crystal & symmetry & case & theory & remark & result \\
\hline
NbPt & P4/mmm & Mn substituting for Nb, 1 in 16 & r2SCAN+rVV10 & doubtful: it includes the strain energy of another functional's geometry & substitution energy 0.6 eV \\
La8Ga2Si & C2/m & - & r2SCAN & - & interband ε2 (3 eV) 12; interband ε2 (5 eV) 4.9 \\
C12H18N8O6 & P-1 & - & r2SCAN+rVV10 & - & elastic constant (C45) 0.4 GPa; elastic constant (C46) -0.4 GPa; elastic constant (C56) -0.9 GPa \\
AgGeS2 & Pmn21 & - & r2SCAN & - & mean interband ε2 from 800 to 2500 nm 5.2 \\
MoSeS & P-6m2 & - & r2SCAN+rVV10 & - & bulk over shear modulus 1.44; longitudinal sound speed 4.18 km/s; transverse sound speed 2.51 km/s; mean sound speed 2.78 km/s; Debye temperature 308 K; minimum lattice thermal conductivity 0.71 W/(m K) \\
Ca3BN3 & P4/mmm & B on N's site, site 2g at 0 0 0.33 & r2SCAN with HSE06 band edges & further charges may be stable & unpaired electrons (charge -1) 1; unpaired electrons (charge -2) 0.00 \\
Rb3ScPa2Te6 & C2/m & - & r2SCAN+rVV10 & - & states at the Fermi level per eV per atom of its element (Sc 3d) 1.33; states at the Fermi level per eV per atom of its element (Pa 6d) 0.40; states at the Fermi level per eV per atom of its element (Pa 5f) 2.11; states at the Fermi level per eV per atom of its element (Te 5s) 0.002; states at the Fermi level per eV per atom of its element (Te 5p) 0.030 \\
cubic zinc dioxide & - & copper substitutional on zinc (CuZn), 1 in 16 & M05 & - & net spin moment of the cell 1 μB; largest spin moment on one atom 0.742 μB \\
Sc2Mo & P4/nmm & - & r2SCAN & - & plasma frequency 2.75 eV; rms Fermi velocity 2.88 ×10⁵ m/s; resistivity times mean free path 19.9 ×10⁻¹⁶ Ω m²; lowest plasma frequency 1.90 eV; highest plasma frequency 3.09 eV; resistivity times mean free path along best axis 16.2 ×10⁻¹⁶ Ω m² \\
TaSn2Pt2Se10 & P-3m1 & +0.8% uniaxial strain along [1-100] & r2SCAN+D3(BJ) & - & density of states within about 0.4 eV of the Fermi level 0.200 states/eV per atom; energy relative to the unstrained cell 0.561 meV/atom; uniaxial stress, positive in tension 0.919 GPa \\
PtAsSe4 & C2/m & - & r2SCAN+rVV10 & - & width of hyperbolic range 0.15 eV; mean interband ε2 from 800 to 2500 nm 11 \\
P6/mmm NdGa2(10-11) on Cm ScAl3N4(010) [wurtzite (11-20)] & - & - & r2SCAN+rVV10 & this method failed a lab check: work of separation & work of separation 1.35 J/m² \\
Ca2Zn6Ge3 & P-62m & - & r2SCAN & - & shear modulus 43.5 GPa; Young's modulus 108 GPa; Poisson ratio 0.24; density 5.59 g/cm³; hydrostatic bulk modulus 67.8 GPa; universal anisotropy index 0.32 \\
Mn3Sn2Se2 & R-3m & spins alternating (0001) planes & MS0 & - & largest spin moment on one atom 1.823 μB \\
Pnma LaYO3(100) on P42/mnm MnF2(100) & - & - & r2SCAN+rVV10 & - & work of separation 1.39 J/m²; shortest distance across 1.96 Å; interface dipole -1.96 eV \\
monoclinic strontium acetylide & - & - & r2SCAN & - & highest polar longitudinal frequency 355 cm-1 \\
Cu4Al3Sn3 & P3m1 & - & MACE-MPA-0 (machine-learned potential) & - & volume 19 Å³/atom \\
L21 Co2FeAl & - & -3% biaxial strain in the (001) plane, other dimensions held & SevenNet-0 (machine-learned potential) & - & lowest optical phonon at the zone centre (negative if imaginary) 186.7 cm⁻¹ \\
PdB2O4 & I-42d & nitrogen substitutional on oxygen (NO), site 16e at 0.07 0.66 0.25 & r2SCAN with HSE06 band edges & - & emission width at 300 K (hole capture at charge -1) 0.55 eV \\
rubidium tetrachloroaurate(III) & C2/c & at 300 K & r2SCAN+rVV10 & - & frequency below which heat is carried (50%) 25 cm-1; frequency below which heat is carried (90%) 71 cm-1 \\
ferroelectric lithium metatantalate & - & tantalum-on-lithium antisite (TaLi), in the growth that favours it most & r2SCAN with HSE06 band edges & further charges may be stable & formation energy with Fermi level in mid gap -4.52 eV \\
TaCoAl & Cmcm & - & r2SCAN & - & largest spin moment within a sphere 1.13 μB \\
SrFe2Rh3 & P6/mmm & - & r2SCAN & - & interband ε2 (0.5 eV) 61; interband ε2 (0.75 eV) 39; interband ε2 (1 eV) 37; interband ε2 (1.25 eV) 46; interband ε2 (1.5 eV) 38; interband ε2 (2 eV) 28 \\
a-TiO2 & - & rhenium substitutional on titanium (ReTi) & HSE06 & this method failed its lab check; a learned potential made the glass & standard deviation over sites of the transition level above valence band (+3/+2) 0.18 eV; standard deviation over sites of the transition level above valence band (+2/+1) 0.22 eV; standard deviation over sites of the transition level above valence band (+1/0) 0.18 eV \\
Y4NiMn3O12 & P-1 & transition: Curie & HSE06 fit to orders, Monte Carlo & from a doubtful fit & Curie temperature by the fit to orders in HSE06 125 K \\
ZnGa2SiAs4 & I-42m & C on As's site & r2SCAN with HSE06 band edges & - & transition level above valence band (0/-1) 0.02 eV; transition level below conduction band (0/-1) 1.66 eV \\
La3ZnGaSe7 & P63 & zirconium substitutional on lanthanum (ZrLa) & r2SCAN+rVV10 with HSE06 band edges & further charges may be stable & zero phonon line (hole capture at charge 0) 1.50 eV; relaxation energy (hole capture at charge 0) 0.27 eV; mean phonon energy (hole capture at charge 0) 20 meV; lower bound on the Huang Rhys factor (hole capture at charge 0) 13.2; classical barrier to nonradiative capture (hole capture at charge 0) 1.43 eV; emission peak if radiative (hole capture at charge 0) 1.23 eV \\
gallium orthoniobate & Cmcm & - & vdW-DF-C09 & - & calculated band gap 3.5 eV \\
BaCu2O3 & I41/amd & - & r2SCAN+U & - & density 6.01 g/cm³; energy above competing phases 36 meV/atom \\
Sr3Pd2Au3 & Cmcm & - & r2SCAN & - & width of hyperbolic range 0.00 eV; mean interband ε2 from 800 to 2500 nm 26 \\
Ca2Rh3As & R-3m & - & PBEsol & without LO-TO splitting & highest zone-center phonon 276 cm-1 \\
crystalline IrOs on amorphous ZrO2 with 2 O/nm² between them & - & - & r2SCAN with HSE06 band edges & a learned potential made the glass; doubtful & hole barrier 2.997 eV \\